Calculated properties

When tetragonal CuMgCa$_{5}$ (P4/mmm) is calculated with DFT (r2SCAN), the field gradient Vzz (Mg) is -1.16 ×10²¹ V/m², the field gradient's asymmetry (Mg) is 0.00, the quadrupole coupling size (Mg) is 5.60 MHz, the highest NQR line (Mg) is 1.68 MHz, the field gradient Vzz (Cu) is -2.80 ×10²¹ V/m² and the field gradient's asymmetry (Cu) is 0.00. We ran DFT (r2SCAN) on tetragonal Ru$_{5}$Ta$_{4}$Zr (P4/mmm) and found that its field gradient Vzz (Zr) is -5.28 ×10²¹ V/m², its field gradient's asymmetry (Zr) is 0.00, its quadrupole coupling size (Zr) is 22.5 MHz and its highest NQR line (Zr) is 6.74 MHz. When orthorhombic PtY$_{2}$Ca (Cmcm) is calculated with DFT (r2SCAN), the field gradient Vzz (Ca) is 2.16 ×10²¹ V/m², the field gradient's asymmetry (Ca) is 0.34, the quadrupole coupling size (Ca) is 2.13 MHz, the highest NQR line (Ca) is 0.451 MHz, the field gradient Vzz (Y) is -2.69 ×10²¹ V/m² and the field gradient's asymmetry (Y) is 0.62. When hexagonal TlAs$_{4}$O$_{6}$I (P6/mmm) is calculated with r2SCAN+rVV10, the field gradient Vzz (Tl) is 4.08 ×10²¹ V/m², the field gradient's asymmetry (Tl) is 0.00, the field gradient Vzz (As) is -24.1 ×10²¹ V/m², the field gradient's asymmetry (As) is 0.00, the quadrupole coupling size (As) is 181 MHz and the highest NQR line (As) is 90.6 MHz. When tetragonal SnIn$_{5}$Mg$_{4}$ (P4/mmm) is calculated with DFT (r2SCAN), the field gradient Vzz (Sn) is 2.73 ×10²¹ V/m² and the field gradient's asymmetry (Sn) is 0.00. When BiInTe (Pnma) is calculated with r2SCAN+rVV10, the field gradient Vzz (Bi) is -13.5 ×10²¹ V/m², the field gradient's asymmetry (Bi) is 0.26, the quadrupole coupling size (Bi) is 138 MHz, the highest NQR line (Bi) is 22.8 MHz, the field gradient Vzz (In) is -12.4 ×10²¹ V/m² and the field gradient's asymmetry (In) is 0.02. We ran DFT (r2SCAN) on tetragonal GaRh$_{2}$CaGe (I4mm) and found that its field gradient Vzz (Ca) is -2.79 ×10²¹ V/m², its field gradient's asymmetry (Ca) is 0.00, its quadrupole coupling size (Ca) is 2.75 MHz, its highest NQR line (Ca) is 0.589 MHz, its field gradient Vzz (Rh) is 2.62 ×10²¹ V/m² and its field gradient's asymmetry (Rh) is 0.45. When Sr2AgAu6Al (C2/m) is calculated with DFT (r2SCAN), the field gradient Vzz (Sr) is 1.50 ×10²¹ V/m², the field gradient's asymmetry (Sr) is 0.04, the quadrupole coupling size (Sr) is 11.1 MHz, the highest NQR line (Sr) is 1.85 MHz, the field gradient Vzz (Ag) is -12.5 ×10²¹ V/m² and the field gradient's asymmetry (Ag) is 0.46.